Computed values

At the r2SCAN level, rhombohedral sodium chromium rhodium sulfide Na4CrRh3S8 (#166) shows an effective mass of holes in the a–b plane of 3.6 m₀ and a c-axis hole effective mass of 2.4 m₀.